DFT results

r²SCAN gives LaCoSi3 (I4mm) a net moment of 0.00 μB/formula unit.
HSE gives Y4C7 (P21/c) a net moment of 0.00 μB/formula unit.
r²SCAN predicts that TlGaSe2 (thallium gallium diselenide) (#140) has a net moment of 0.00 μB/formula unit.
r2SCAN+rVV10 gives layered perovskite Li2SrTa2O7 (#139) a net moment of 0.00 μB/formula unit.
r2SCAN+rVV10 gives InTaS4 (P21/c) a net moment of 0.00 μB/formula unit.
r2SCAN+rVV10 predicts that Zr3AsTe3 (#176) has a net moment of 0.00 μB/formula unit.
r2SCAN+rVV10 predicts that V2Te2O7F2 (P-1) has a net moment of 0.00 μB/formula unit.
r²SCAN predicts that CuTaS3 (#62) has a net moment of 0.00 μB/formula unit.
DFT-LDA gives CsCo2S2 (#139) (remark: other calculations of this phase find no net moment) a net moment of 1.50 μB/formula unit.
r2SCAN+U gives Mg2CoWO6 (R3) a net moment of 0.00 μB/formula unit.
r2SCAN+D4 gives AtBr (astatine monobromide) (#36) a net moment of 0.00 μB/formula unit.
r²SCAN predicts that ScCoRu (#63) has a net moment of 1.51 μB/formula unit.